First-principles data

At the r²SCAN level, hexagonal Na3La9O27B8 (space group P-62m, No. 189) shows a field gradient Vzz (Na) of -0.73 ×10²¹ V/m², a field gradient's asymmetry (Na) of 0.70, a quadrupole coupling size (Na) of 1.83 MHz and a highest NQR line (Na) of 0.985 MHz.

At the r2SCAN+rVV10 level, monoclinic C12H16O2 (space group P21/c, No. 14) shows a field gradient Vzz (O) of -16.6 ×10²¹ V/m², a field gradient's asymmetry (O) of 0.27, a quadrupole coupling size (O) of 10.3 MHz and a highest NQR line (O) of 3.05 MHz.

At the r²SCAN level, Ta2RhPd (space group I4/mmm) shows a field gradient Vzz (Pd) of -0.83 ×10²¹ V/m², a field gradient's asymmetry (Pd) of 0.00, a quadrupole coupling size (Pd) of 13.3 MHz and a highest NQR line (Pd) of 3.98 MHz.

According to r²SCAN, tetragonal Ta9O25P (space group I-4, No. 82) has a field gradient Vzz (P) of 1.99 ×10²¹ V/m² and a field gradient's asymmetry (P) of 0.00.

According to r2SCAN+rVV10, rhombohedral MgAgK3Cl6 (space group R-3m, No. 166) has a field gradient Vzz (K) of -2.23 ×10²¹ V/m², a field gradient's asymmetry (K) of 0.60, a quadrupole coupling size (K) of 3.25 MHz, a highest NQR line (K) of 1.72 MHz, a field gradient Vzz (Ag) of -2.59 ×10²¹ V/m² and a field gradient's asymmetry (Ag) of 0.00.

According to r²SCAN, LaPdSiN (space group P4/nmm) has a field gradient Vzz (La) of -11.5 ×10²¹ V/m², a field gradient's asymmetry (La) of 0.00, a quadrupole coupling size (La) of 57.2 MHz, a highest NQR line (La) of 12.3 MHz, a field gradient Vzz (Si) of -2.86 ×10²¹ V/m² and a field gradient's asymmetry (Si) of 0.00.

At the r2SCAN+rVV10 level, tetragonal BiBa4Te2Br (space group I4/mmm, No. 139) shows a field gradient Vzz (Bi) of -9.28 ×10²¹ V/m², a field gradient's asymmetry (Bi) of 0.00, a quadrupole coupling size (Bi) of 94.7 MHz, a highest NQR line (Bi) of 15.8 MHz, a field gradient Vzz (Te) of 0.93 ×10²¹ V/m² and a field gradient's asymmetry (Te) of 0.00.

At the r2SCAN+rVV10 level, rhombohedral Cd2Mg2KAs3 (space group R-3m, No. 166) shows a field gradient Vzz (K) of -0.66 ×10²¹ V/m², a field gradient's asymmetry (K) of 0.00, a quadrupole coupling size (K) of 0.966 MHz, a highest NQR line (K) of 0.483 MHz, a field gradient Vzz (Mg) of -1.54 ×10²¹ V/m² and a field gradient's asymmetry (Mg) of 0.00.

According to r²SCAN, orthorhombic Rh5Zr2Sb (space group Pbam, No. 55) has a field gradient Vzz (Zr) of -2.80 ×10²¹ V/m², a field gradient's asymmetry (Zr) of 0.07, a quadrupole coupling size (Zr) of 11.9 MHz, a highest NQR line (Zr) of 3.57 MHz, a field gradient Vzz (Sb) of 9.75 ×10²¹ V/m² and a field gradient's asymmetry (Sb) of 0.69.

At the r2SCAN+rVV10 level, triclinic SnK2S3 (space group P-1, No. 2) shows a field gradient Vzz (Sn) of -14.0 ×10²¹ V/m² and a field gradient's asymmetry (Sn) of 0.96.

At the r2SCAN+U level, rhombohedral AgVS2O8 (space group R-3, No. 148) shows a field gradient Vzz (S) of -3.13 ×10²¹ V/m², a field gradient's asymmetry (S) of 0.00, a quadrupole coupling size (S) of 5.25 MHz and a highest NQR line (S) of 2.63 MHz.

At the r2SCAN+rVV10 level, monoclinic C16H12CoO6 (space group P21/c, No. 14) shows a field gradient Vzz (Co) of -10.5 ×10²¹ V/m², a field gradient's asymmetry (Co) of 0.19, a quadrupole coupling size (Co) of 106 MHz and a highest NQR line (Co) of 22.7 MHz.